Simulation summary

Task: estimate the DFT-LDA result for Y3ZnGa2 (I4/mmm, No. 139) (I4/mmm order with 67% unlike pairs) (remark: doubtful: it includes the strain energy of another functional's geometry).
Answer: total-energy difference E − E(ordered P4/mmm) -12.54 meV per atom